Simulation summary

| Crystal | Space group | Functional | Remark | Result |
|---|---|---|---|---|
| HfTiMoPt intermetallic | I4/mmm, no. 139 | HISS | - | cell volume V (16 atoms) 268.2 Å³; volume per atom 16.76 Å³ |
| iron cobalt boride (FeCo2B) | Pnma, no. 62 | r²SCAN | - | cell volume V (16 atoms) 152.2 Å³; volume per atom 9.510 Å³ |
| Pt5NiGeSi2 | Amm2, no. 38 | r²SCAN | - | cell volume V (18 atoms) 261.5 Å³ |
| lanthanum magnesium germanide (LaMg6Ge2) | P-3m1, no. 164 | r²SCAN | - | cell volume V (9 atoms) 200.1 Å³; volume per atom 22.23 Å³ |
| scandium nickel phosphide (ScNi4P2) | P4_2/mnm, no. 136 | r²SCAN | - | cell volume V (14 atoms) 168.3 Å³ |
| Mo3S2Se4 | Cm | PET-OMat-S+D3(BJ) (machine-learned potential) | - | cell volume V 339.8 Å³; number of formula units Z 2; volume per atom 18.88 Å³ |
| rubidium barium tantalum oxide (RbBa2TaO5) | Immm, no. 71 | MACE-MPA-0 (machine-learned potential) | - | cell volume V (18 atoms) 336.0 Å³ |
| O3-type NaCrO2 | - | r²SCAN+U | - | cell volume V (hexagonal axes, 12 atoms) 121.9 Å³; volume per atom 10.16 Å³ |
| barium gold oxide (Ba2AuO3) | C2/m, no. 12 | r²SCAN+rVV10 | - | cell volume V (Z = 4) 441.6 Å³ |
| Mg4Hg2Se2TeS3 | C2, no. 5 | GGA-PBEsol | - | cell volume V 628.1 Å³; number of atoms in the cell 24 |
| lanthanum copper sulfide (LaCuS2) | Pmma, no. 51 | r²SCAN | - | cell volume V (Z = 2) 198.8 Å³ |
| MoCo2 intermetallic | Fd-3m, no. 227 | GGA-PBE | doubtful | cell volume V 289.6 Å³; number of atoms in the cell 24 |
| CaBi2Pb intermetallic | P4/mmm, no. 123 | r²SCAN | - | cell volume V (4 atoms) 122.8 Å³; volume per atom 30.69 Å³ |
| Cd3PbS3Te | P3m1 | optB88-vdW | - | cell volume V (8 atoms) 250.4 Å³ |
| Mg5Ni4O6(OH)3F3 | P3m1, no. 156 | r²SCAN+U | - | cell volume V (Z = 1) 229.7 Å³; volume per atom 9.570 Å³ |
| La6CuZn intermetallic | P4/mmm, no. 123 | r²SCAN | - | cell volume V (Z = 1) 254.1 Å³ |
| Ta3TiC2Pb2 | P3m1, no. 156 | HSE | - | cell volume V 128.0 Å³; number of atoms in the cell 8; volume per atom 16.00 Å³ |
| amblygonite (LiAl(PO4)F) | - | r²SCAN | - | cell volume V 157.8 Å³; number of atoms in the cell 16 |
| Cu3AgGe2S6 | P1, no. 1 | PET-OMAD-S (machine-learned potential) | - | cell volume V (12 atoms) 225.4 Å³; volume per atom 18.78 Å³ |
| PdSeS | Pca2_1, no. 29 | GGA-PBEsol | - | cell volume V (12 atoms) 238.8 Å³ |
| beryllium magnesium selenide (BeMgSe2) | C2, no. 5 | TM | - | cell volume V 168.9 Å³; number of formula units Z 2 |
| SnSi4O(AsO4)6 | R-3, no. 148 | r²SCAN | - | cell volume V (hexagonal axes, 108 atoms) 1520 Å³ |
| cobalt indium oxide (Co3In2O8) | C2/m, no. 12 | PET-OMat-S (machine-learned potential) | - | cell volume V 279.4 Å³; number of formula units Z 2 |
| barium gold niobium sulfide (BaAu2NbS4) | Cm, no. 8 | r²SCAN | - | cell volume V 3116 Å³; number of formula units Z 16; volume per atom 24.34 Å³ |